With HSEsol, we obtain for Ir2PtNiAl2 in P4mm a lowest Γ-point phonon frequency excluding acoustic modes (imaginary reported as negative) of 91.85 cm^-1. With r2SCAN with HSE06 band edges, we obtain for a vacant Bi site (Va_{Bi}) in BaBi₂O₆ in P3̄1m a (3+/2+) thermodynamic transition level above the valence band edge of 0.99 eV, a (3+/2+) thermodynamic transition level below the conduction band edge of 1.83 eV, a (2+/+) thermodynamic transition level above the valence band edge of 1.60 eV, a (2+/+) thermodynamic transition level below the conduction band edge of 1.22 eV, a (+/0) thermodynamic transition level above the valence band edge of 1.94 eV and a (+/0) thermodynamic transition level below the conduction band edge of 0.88 eV. Calculations on Ti₆PtPb in Pm3̄ with r2SCAN meta-GGA yield a ΔE_f of -0.4 eV atom⁻¹. Calculations on Ra₃In₂Bi₄ in C2/m with r2SCAN+rVV10 yield a V_zz(In) of -5.10 ×10²¹ V/m², a η_Q(In) of 0.25, a magnitude of the In quadrupole coupling constant of 95.3 MHz and a highest ν_NQR(In) of 15.8 MHz.